First-principles data

crystal; symmetry; functional; result
cubic Bi2O3; No. 227; r2SCAN+rVV10; unit cell volume (Z = 16) 1398 Å³
hexagonal Tc3ReEu2; No. 194; PBE+U; "cell volume V 231.1 Å³; number of formula units Z 2; volume per atom 19.26 Å³"
monoclinic NbKCs2Br6; No. 12; r2SCAN+rVV10; "volume of the unit cell 729.8 Å³; number of atoms in the cell 20"
orthorhombic FeCr2; No. 63; MEAM (force field); unit cell volume (Z = 4) 142.5 Å³
hexagonal Fe2CsO4; No. 182; r2SCAN+U; "conventional cell volume 257.9 Å³; number of formula units Z 2"
hexagonal LaKPo2; No. 194; PBEsol; "unit cell volume 321.4 Å³; number of atoms in the cell 8; volume per atom 40.18 Å³"
CuAu-ordered In0.5Ga0.5P; -; GFN1-xTB (tight binding); "volume of the unit cell 96.24 Å³; number of atoms in the cell 4; volume per atom 24.06 Å³"
cubic Mn7NaO12; -; r2SCAN+U; cell volume (40 atoms) 392.8 Å³